r2SCAN meta-GGA gives Hf5CuGe3 in P6_3/mcm a unit cell volume (Z = 2) of 323.1 Å³ and a volume per atom of 17.95 Å³.
DFT (PBE) gives BaPt5 in P6/mmm a unit cell volume (6 atoms) of 119.0 Å³ and a volume per atom of 19.83 Å³.
r2SCAN+rVV10 gives Ti5Pd in Cmmm a unit cell volume (12 atoms) of 197.4 Å³.
r2SCAN meta-GGA gives TiSn4Ge3O12 in P-1 a unit cell volume of 624.8 Å³ and a number of formula units Z of 2.
r2SCAN+D3(BJ) predicts that C6H6IP in P2_1/m has a unit cell volume (Z = 2) of 374.7 Å³ and a volume per atom of 13.38 Å³.
r2SCAN+rVV10 predicts that Sr6N2Te3 in I4/mmm has a unit cell volume of 670.8 Å³, a number of formula units Z of 2 and a volume per atom of 30.49 Å³.
DFT-LDA predicts that FeV2O4 in Fd-3m has a unit cell volume (Z = 8) of 537.6 Å³.
PET-OMat-S (machine-learned potential) predicts that Ti5Fe in Cmmm has a unit cell volume of 189.6 Å³ and a number of atoms in the cell of 12.